First-principles data

Compound & Theory & Lowest optical phonon at the zone centre (negative if imaginary) [cm⁻¹] \\
\hline
EuGe2-type strontium digermanide & LDA & 124.5 \\